DFT results

Mn7Ru [I4/mmm] by PBEsol → cell volume (Z = 2) 177.5 Å³, volume per atom 11.09 Å³
rubidium iodate [No. 160] by r²SCAN+D4 → volume of the unit cell (hexagonal axes) 276.0 Å³, number of atoms in the cell 15
Li2Al2SSe3 [No. 5] by LDA → cell volume V 343.2 Å³, number of formula units Z 2
MgZnV2F10 [C2] by PBEsol → unit-cell volume 346.7 Å³, number of formula units Z 2
V2CrGe [No. 131] by r2SCAN → conventional cell volume (8 atoms) 103.7 Å³
Pb4HgS3Se2 [I4mm] by rev-vdW-DF2 → cell volume V (20 atoms) 531.4 Å³
Sr2PdO3 [No. 44] by r²SCAN+rVV10 → unit cell volume (12 atoms) 178.6 Å³
InB4As5 [R3m] by rev-vdW-DF2 → volume of the unit cell (hexagonal axes, Z = 3) 494.9 Å³, volume per atom 16.50 Å³